Simulation summary

Compound	Symmetry	Method	Remark	Result
monoclinic HfNb2TaC4 (hafnium niobium tantalum carbide)	P2/m	GGA-PBEsol	-	volume of the unit cell (Z = 1) 90.06 Å³
TlSeS2	P1	vdW-DF3-opt2	-	volume of the unit cell (Z = 2) 223.0 Å³
tetragonal SbBO4	I-4	HSE	-	volume of the unit cell 161.4 Å³; number of formula units Z 2; volume per atom 13.45 Å³
mawsonite Cu6Fe2SnS8	-	r²SCAN	not the ground state	volume of the unit cell 305.2 Å³; number of atoms in the cell 17; volume per atom 17.95 Å³